Computed values

Crystal; Space group; Method; Energy measured from that of the P6̄m2 ordering with an unlike-pair fraction of 0% [meV/atom]
WMoS4; Pmma; r2SCAN+D3(BJ); -2.490